DFT results

compound, symmetry, functional, remark, enthalpy of formation [eV/atom], experimental value
VHfTaC3, #107, DFT-HSE06, doubtful: it includes the strain energy of another functional's geometry, -0.7, -
CsAcO2, R-3m, r2SCAN+rVV10, -, -2.8, -
Cd7Se5Te2, #160, MACE-MPA-0 (machine-learned potential), -, -0.6, -
W3S7, #185, r2SCAN+rVV10, -, -0.7, -
V2MnPd8, #12, r2SCAN+rVV10, doubtful: it includes the strain energy of another functional's geometry, -0.3, -
LuAg2In, #225, PET-OMAD-S (machine-learned potential), -, -0.3, -
TaC (tantalum(IV) carbide), #194, DFT-r2SCAN, -, -0.6, TaC (Fm-3m): formation enthalpy -35 kcal/mol (298 K)
RhNiP, #216, WC, -, -0.6, -
ZrNbCu, #129, DFT-r2SCAN, -, -0.1, -
FeSn2, I4/mcm, DFT-r2SCAN, -, 0.1, -
CuAu2GeSe4, I-4, DFT-r2SCAN, -, -0.1, -
Hf3Cr2In3, #71, DFT-PBEsol, not the ground state, 0.1, -
In6NP4As, #156, DFT-PBEsol, -, -0.1, -
Ba2Ca2Bi3, Fdd2, r2SCAN+rVV10, -, -1.1, -
Mn2PdN, #59, DFT-r2SCAN, -, -0.5, -
Zr4BN3, #221, DFT-r2SCAN, -, -1.7, -
Sn6SiO8, #216, MS1, doubtful: it includes the strain energy of another functional's geometry, -1.6, -
LaYMn2Si2, #99, DFT-r2SCAN, -, -0.6, -
Ba6Mg2In, #69, DFT-PBEsol, -, -0.1, -
Ti2InAl, #123, DFT-r2SCAN, -, -0.4, -
MgHgSe2, #12, SG4, -, -0.6, -
Ni4RhCu3, #13, DFT-r2SCAN, -, 0.1, -
Ca3AgMg2, #123, MACE-MPA-0 (machine-learned potential), -, -0.2, -
caesium silver bismuth chloride double perovskite, -, revTPSS, -, -1.4, -
SrTi8S16, #164, r2SCAN+rVV10, -, -1.6, -
Fr3Hg2F7, I4/mmm, DFT-r2SCAN, -, -2.3, -
InVBr2F, #123, r2SCAN+U, -, -1.5, -
LiTl2PaSe4, #10, r2SCAN+rVV10, -, -1.1, -
InRhO3, #62, DFT-r2SCAN, -, -1.3, -
BaBi, #187, SG4, -, -0.8, -
montebrasite (LiAl(PO4)(OH)), -, HSEsol, -, -2.5, -
AgMgF3, R-3, DFT-r2SCAN, -, -2.7, -